DFT results

Q: What does DFT-r2SCAN give for HfCrAgS4 (space group P2/m, #10)?
A: The conventional cell volume (14 atoms) is 285.7 Å³.